Calculated properties

Fe5O7F (Cm) by r²SCAN+U => unit cell volume 291.7 Å³, number of formula units Z 2
BaAu2Ge (P63/mmc) by DFT-PBEsol => unit cell volume 200.7 Å³, number of formula units Z 2, volume per atom 25.09 Å³